* hexagonal YNiP (space group P63/mmc, #194), neutral Ni_Y (site 1 of 2), 36-atom cell: SOGGA11 (remark: doubtful: the average over energy may be far from the value at the Fermi level itself, and can even change the other way) density of states within about 0.4 eV of the Fermi level 0.525 states/eV per atom
* Ag2BrI3 (space group Pm): HISS density of states within about 0.4 eV of the Fermi level 0.450 states/eV per atom
* orthorhombic ordered Sr0.5Ca0.5Ge (space group Amm2, #38): DFT-LDA density of states within about 0.4 eV of the Fermi level 0.415 states/eV per atom
* cubic Ca3Ni4Si4 (space group I-43m, #217): HISS (remark: doubtful: the average over energy may be far from the value at the Fermi level itself, and can even change the other way) density of states within about 0.4 eV of the Fermi level 0.397 states/eV per atom
* LaInAl (space group P31m): r²SCAN+SOC density of states within about 0.4 eV of the Fermi level 0.555 states/eV per atom
* orthorhombic Ta2Nb2Mn3Fe (space group Pmm2, #25), 4 + 4 superlattice: r²SCAN density of states within about 0.4 eV of the Fermi level 0.482 states/eV per atom, spin polarisation near the Fermi level 33.98 %
* alpha-MoB2: PBEsol+SOC density of states within about 0.4 eV of the Fermi level 0.499 states/eV per atom
* tetragonal Cd2HfAlPd4 (space group P4/nmm, #129), 2 + 2 superlattice: HSE density of states within about 0.4 eV of the Fermi level 0.365 states/eV per atom
* Fe4Co3 (space group I4/mmm): r²SCAN density of states within about 0.4 eV of the Fermi level 0.414 states/eV per atom, spin polarisation near the Fermi level -37.10 %, largest spin moment on one atom 3.082 μB
* Zr2MnIr2CuAl2 (space group P-4m2), Pt substituting for Ir (site 1 of 2), 1 in 8: GGA-PBEsol density of states within about 0.4 eV of the Fermi level 0.486 states/eV per atom
* hexagonal Hf6RuIn2 (space group P-62m, #189), Ag_In, 1 in 6: BEEF-vdW density of states within about 0.4 eV of the Fermi level 1.087 states/eV per atom
* trigonal YAlSi2 (space group P-3m1, #164), neutral V_Si (3-fold site), 32-atom cell: HSE (remark: doubtful) density of states within about 0.4 eV of the Fermi level 0.191 states/eV per atom
* B1 HfC: WC density of states within about 0.4 eV of the Fermi level 0.147 states/eV per atom
* hexagonal Hf2Cr3Si (space group P63/mmc, #194), Ge_Si, 16.7% Ge: r²SCAN+SOC density of states within about 0.4 eV of the Fermi level 0.876 states/eV per atom
* tetragonal CoNiGa2 (space group P4/mmm, #123), 1 + 1 superlattice: r²SCAN density of states within about 0.4 eV of the Fermi level 0.460 states/eV per atom
* tetragonal SrPt3Ga4 (space group P4/mmm, #123): BEEF-vdW density of states within about 0.4 eV of the Fermi level 0.454 states/eV per atom, shear modulus (Hill average) 20.20 GPa, Young's modulus (Hill average) 56.15 GPa, elastic constant C11 119.4 GPa, elastic constant C12 57.36 GPa, elastic constant C13 75.33 GPa
* MgZrPd2 (space group I-4m2): HSE density of states within about 0.4 eV of the Fermi level 0.502 states/eV per atom
* trigonal ordered Hf0.5Zr0.5TaTe4 (space group P-3m1, #164), I_Te (site 1 of 4), 1 in 24: optB88-vdW density of states within about 0.4 eV of the Fermi level 0.476 states/eV per atom
* tetragonal Fe7Al (space group I4/mmm, #139), Si_Al, 1 in 4: GGA-PBEsol density of states within about 0.4 eV of the Fermi level 0.992 states/eV per atom, spin polarisation near the Fermi level 15.04 %, net spin moment of the cell 54.38 μB, largest spin moment on one atom 2.279 μB
* Sc2Zr3C4 (space group C2/m), Hf substituting for Zr (6-fold site), 1 in 9: GGA-PBEsol density of states within about 0.4 eV of the Fermi level 0.394 states/eV per atom
* BaSrZrTaO6 (space group P4/nmm): DFT-LDA density of states within about 0.4 eV of the Fermi level 0.192 states/eV per atom
* orthorhombic LaSi2Ge3 (space group Imm2, #44): GGA-PBEsol density of states within about 0.4 eV of the Fermi level 0.432 states/eV per atom, shear modulus (Hill average) 47.95 GPa, Young's modulus (Hill average) 120.3 GPa, highest zone-centre vibration of the computed cell 301.5 cm⁻¹, energy of mixing from LaGe5 and LaSi5 in the Immm structure 9.609 meV/atom, Poisson's ratio (Hill average) 0.254
* tetragonal Pd6AgBi (space group P4/mmm, #123), neutral Ag_i, 32-atom cell: HSE density of states within about 0.4 eV of the Fermi level 0.401 states/eV per atom
* trigonal Zr2TiCN2 (space group P3m1, #156): r²SCAN density of states within about 0.4 eV of the Fermi level 0.321 states/eV per atom
* Nb2CSe2 (space group P-3m1), neutral Nb vacancy, 35-atom cell: rVV10 density of states within about 0.4 eV of the Fermi level 0.389 states/eV per atom
* tetragonal ordered RhCo2Al0.5Ga2.5 (space group I4/mmm, #139): GGA-PBEsol density of states within about 0.4 eV of the Fermi level 0.463 states/eV per atom, spin polarisation near the Fermi level 9.77 %, shear modulus (Hill average) 87.19 GPa, Young's modulus (Hill average) 228.8 GPa, elastic constant C11 337.1 GPa, elastic constant C12 107.4 GPa
* tetragonal Os2PO5 (space group I41/amd, #141): rSCAN density of states within about 0.4 eV of the Fermi level 0.091 states/eV per atom
* monoclinic ordered VMoS2Te0.5Se1.5 (space group Pm, #6): vdW-DF-cx density of states within about 0.4 eV of the Fermi level 0.323 states/eV per atom, spin polarisation near the Fermi level -28.25 %, largest spin moment on one atom 0.798 μB
* SrMg4Zn (space group Pmma): DFT-LDA density of states within about 0.4 eV of the Fermi level 0.491 states/eV per atom
* SrCu2O3 (space group Pmmn), -3% uniaxial strain along [001], other dimensions held: r²SCAN density of states within about 0.4 eV of the Fermi level 0.292 states/eV per atom
* orthorhombic TaW5Mo2 (space group Pbam, #55), neutral W_Ta, 32-atom cell: GGA-PBEsol density of states within about 0.4 eV of the Fermi level 0.481 states/eV per atom
* hexagonal Ca2Mg3Ag (space group P63/mmc, #194): DFT-LDA density of states within about 0.4 eV of the Fermi level 0.641 states/eV per atom